1. K3(O2)I (space group P4/mmm): HSEsol unit-cell volume 159.4 Å³, number of formula units Z 1, volume per atom 26.56 Å³
2. Sn₃S₅Se (space group #157): r2SCAN+D3(BJ) unit-cell volume 212.4 Å³, number of atoms in the cell 9
3. Cs₃MgBr₅ (space group #140): r2SCAN+rVV10 unit-cell volume (36 atoms) 1386 Å³
4. W2NiCu (space group P-3): r2SCAN unit-cell volume (80 atoms) 1082 Å³
5. NbNi2 (space group Fd-3m): optB86b-vdW unit-cell volume (Z = 8) 306.0 Å³, volume per atom 12.75 Å³
6. MgPt₂Ni (space group #65): r2SCAN+rVV10 unit-cell volume (8 atoms) 112.0 Å³
7. LaBiOS2 (space group P4/nmm): r2SCAN+rVV10 unit-cell volume (10 atoms) 227.1 Å³
8. NaMoRe2O6 (space group P-1): r2SCAN unit-cell volume 468.4 Å³, number of formula units Z 4
9. Ag₂S (space group #225): PBEsol unit-cell volume (12 atoms) 225.6 Å³
10. Ge₅Si₇ (space group #8): PET-MAD-S 1.6 (machine-learned potential) unit-cell volume (24 atoms) 508.4 Å³, volume per atom 21.18 Å³
11. TaNb₁₂In₃ (space group #47): r2SCAN unit-cell volume 297.6 Å³, number of atoms in the cell 16
12. MnCo₇ (space group #123): SevenNet-l3i5 (machine-learned potential) unit-cell volume 166.1 Å³, number of atoms in the cell 16, volume per atom 10.38 Å³